DFT results

MgCu4Au [F-43m] by r2SCAN -> energy above hull 65 meV/atom, cohesive energy 3.59 eV/atom, states at Fermi level 0.32 per eV per atom, unenhanced Sommerfeld coefficient 4.56 mJ/(mol K²), density 9.70 g/cm³, formation energy with spin-orbit coupling -0.142 eV/atom
NbTi2Sn2S10 [C2/m], sheet, 2 layers by PBEsol+DMFT -> electronic heat capacity coefficient γ 6.95 mJ/(mol K²)
B2 FeSi by r2SCAN -> energy above hull 7 meV/atom, cohesive energy 4.94 eV/atom, states at Fermi level 0.13 per eV per atom, unenhanced Sommerfeld coefficient 0.60 mJ/(mol K²), density 6.87 g/cm³ [experimental value: FeSi (P213): density = 6.1 g/cm³; FeSi (cubic, P213): Sommerfeld coefficient = 5.1 mJ/(mol K²) (linear term below 0.1 K, from defect-induced carriers)]
La6 O12 Pt1 [R3̄] by r2SCAN -> vibrational entropy (50 K) 38 J/(mol K), vibrational entropy (100 K) 131 J/(mol K), vibrational entropy (200 K) 317 J/(mol K), vibrational entropy (298 K) 466 J/(mol K), vibrational entropy (600 K) 766 J/(mol K), vibrational entropy (1000 K) 1001 J/(mol K)
Sc2Pt9Zn [P4/mmm] by r2SCAN -> energy above hull 4 meV/atom, cohesive energy 5.93 eV/atom, states at Fermi level 0.76 per eV per atom, unenhanced Sommerfeld coefficient 21.4 mJ/(mol K²), density 17.15 g/cm³, formation energy with spin-orbit coupling -0.845 eV/atom
Br9 Rb3 V2 [P6₃/mmc] by r2SCAN+U+rVV10 -> isochoric heat capacity (50 K) 195 J/(mol K), isochoric heat capacity (100 K) 279 J/(mol K), isochoric heat capacity (200 K) 326 J/(mol K), isochoric heat capacity (298 K) 337 J/(mol K), isochoric heat capacity (600 K) 346 J/(mol K), isochoric heat capacity (1000 K) 349 J/(mol K)
In1 Sn1 Zn1 [P1̄] by r2SCAN -> energy above hull 108 meV/atom, cohesive energy 2.27 eV/atom, states at Fermi level 0.36 per eV per atom, unenhanced Sommerfeld coefficient 2.55 mJ/(mol K²), density 7.17 g/cm³, formation energy with spin-orbit coupling 0.103 eV/atom
Cu1 In3 [Pnma] by r2SCAN -> energy above hull 79 meV/atom, cohesive energy 2.75 eV/atom, states at Fermi level 0.36 per eV per atom, unenhanced Sommerfeld coefficient 3.36 mJ/(mol K²), density 7.82 g/cm³
Ti5Te4 [I4/m] by r2SCAN -> energy above hull 0.0 meV/atom, cohesive energy 4.40 eV/atom, states at Fermi level 0.52 per eV per atom, unenhanced Sommerfeld coefficient 10.98 mJ/(mol K²), density 5.97 g/cm³, formation energy with spin-orbit coupling -0.780 eV/atom
Se5 Ti1 [Cmcm] by r2SCAN+rVV10 -> isochoric heat capacity (50 K) 49.8 J/(mol K), isochoric heat capacity (100 K) 98.4 J/(mol K), isochoric heat capacity (200 K) 131.4 J/(mol K), isochoric heat capacity (298 K) 141.0 J/(mol K), isochoric heat capacity (600 K) 147.6 J/(mol K), isochoric heat capacity (1000 K) 148.8 J/(mol K)
Ag1 Ba1 O3 Y1 [P2₁/m] by r2SCAN -> vibrational entropy (50 K) 24.6 J/(mol K), vibrational entropy (100 K) 62.4 J/(mol K), vibrational entropy (200 K) 126.6 J/(mol K), vibrational entropy (298 K) 174.6 J/(mol K), vibrational entropy (600 K) 271.2 J/(mol K), vibrational entropy (1000 K) 345.6 J/(mol K)
Cu2 La3 P4 Zn2 [P3̄m1] by r2SCAN -> energy above hull 87 meV/atom, cohesive energy 4.29 eV/atom, states at Fermi level 0.66 per eV per atom, unenhanced Sommerfeld coefficient 17.2 mJ/(mol K²), density 6.04 g/cm³
Fe1 Rh1 S4 [P2₁/c] by PBEsol+DMFT (remark: doubtful: differences from other cells or methods may come from unequal k-meshes, smearings or other settings) -> electronic heat capacity coefficient γ 15.540 mJ/(mol K²)
Ni6 Pd1 Pt1 [P6̄m2], m/n superlattice, m = 1, n = 1 by PBEsol+DMFT -> electronic heat capacity coefficient γ 133.68 mJ/(mol K²)
Sc2 Zn7 [Cmcm] by r2SCAN -> energy above hull 5 meV/atom, cohesive energy 2.37 eV/atom, states at Fermi level 0.32 per eV per atom, unenhanced Sommerfeld coefficient 6.75 mJ/(mol K²), density 6.45 g/cm³
Ca2 Ga1 N1 Rh1 [P4/mmm] by PBEsol+DMFT -> electronic heat capacity coefficient γ 6.070 mJ/(mol K²)